Computed values

AlO6Sm2Ti (P4/mmm, No. 123) was studied in SevenNet-l3i5 (machine-learned potential), where its unit cell volume equals 112.8 Å³, its number of formula units Z equals 1 and its volume per atom equals 11.28 Å³.
Bi3LaO12Ti3 (Pc, No. 7) was studied in r2SCAN, where its volume of the conventional unit cell equals 487.9 Å³ and its number of formula units Z equals 2.
Within PBEsol+D3(BJ)-ATM, Ca2SiS4 (Fddd) is found to have a volume of the unit cell of 1277 Å³, a number of atoms in the cell of 56 and a volume per atom of 22.80 Å³.
RhTaZn2 (Cmm2, No. 35) was studied in HSE12, where its cell volume V (8 atoms) equals 120.0 Å³.